DFT results

DFT-LDA predicts that ZnPbSSe (P3m1, no. 156) has a conventional cell volume (4 atoms) of 105.6 Å³.

DFT-LDA predicts that Zn2BaAs2 (Pnma, no. 62) has a conventional cell volume (20 atoms) of 434.3 Å³ and a volume per atom of 21.71 Å³.

DFT-LDA gives Nb6Pd16Al7 (Fm-3m) a conventional cell volume (116 atoms) of 1712 Å³ and a volume per atom of 14.76 Å³.

revPBE0 predicts that TiSnHf2O8 (Cmm2, no. 35) has a conventional cell volume (Z = 2) of 287.9 Å³ and a volume per atom of 12.00 Å³.

r2SCAN+U gives TcGaFeNi3O8 (R3m, no. 160) a conventional cell volume (hexagonal axes) of 440.6 Å³, a number of atoms in the cell of 42 and a volume per atom of 10.49 Å³.

DFT (PBEsol) gives ordered Mg0.75Cd0.25Te (Cm, no. 8) a conventional cell volume (16 atoms) of 537.9 Å³ and a volume per atom of 33.62 Å³.

MACE-MPA-0 (machine-learned potential) gives Pd2Mg2TeSeO12 (C2, no. 5) a conventional cell volume (Z = 2) of 412.7 Å³.

r2SCAN+SOC gives ordered Hf1.5Zr0.5MoSi2 (Amm2, no. 38) a conventional cell volume of 334.1 Å³ and a number of atoms in the cell of 20.

r2SCAN meta-GGA predicts that WMgN2 (R3m, no. 160) has a conventional cell volume (hexagonal axes) of 349.6 Å³ and a number of atoms in the cell of 36.

r2SCAN+SOC gives MAX-phase SnHf2N a conventional cell volume (8 atoms) of 132.5 Å³.

r2SCAN meta-GGA predicts that SrH(OH) (P4/nmm) has a conventional cell volume of 91.52 Å³ and a number of formula units Z of 2.

r2SCAN+rVV10 gives Ta2VCrCo2 (C2/m) a conventional cell volume of 157.9 Å³ and a number of formula units Z of 2.

r2SCAN+rVV10 predicts that Ca6AsP2Cl3 (C2/m) has a conventional cell volume of 609.8 Å³ and a number of formula units Z of 2.

r2SCAN meta-GGA gives InAcO3 (Pnma) a conventional cell volume (20 atoms) of 294.6 Å³ and a volume per atom of 14.73 Å³.

MACE-MPA-0 (machine-learned potential) gives Ti4Ag3AuZn8 (I4/mmm) a conventional cell volume (32 atoms) of 518.0 Å³.

DFT (PBEsol) gives CuPt2Y (P4/mmm, no. 123) a conventional cell volume (4 atoms) of 65.10 Å³.

PBE+D4 gives Ga2AlIn3N6 (P31m, no. 157) a conventional cell volume (Z = 1) of 161.4 Å³.

DFT-LDA gives CdBaBO3F (P-6, no. 174) a conventional cell volume (7 atoms) of 98.57 Å³.

MACE-MPA-0 (machine-learned potential) gives NbTa2Si6 (C222, no. 21) a conventional cell volume of 261.4 Å³ and a number of atoms in the cell of 18.

DFT (PBEsol) predicts that MgSc2Cd (Fm-3m) has a conventional cell volume of 346.5 Å³ and a number of formula units Z of 4.

DFT (PBEsol) gives Mg2Cd2SeTe3 (R3m, no. 160) a conventional cell volume (hexagonal axes) of 767.5 Å³ and a number of formula units Z of 3.

PBE+D3(BJ) predicts that W3MoTe2Se6 (Pm) has a conventional cell volume (12 atoms) of 259.7 Å³.

DFT (PBEsol) predicts that La6Sn3S2 (I4/mmm) has a conventional cell volume of 729.0 Å³ and a number of formula units Z of 2.

MACE-MPA-0 (machine-learned potential) gives LaScBiAlO6 (R3) a conventional cell volume (hexagonal axes) of 399.3 Å³ and a number of atoms in the cell of 30.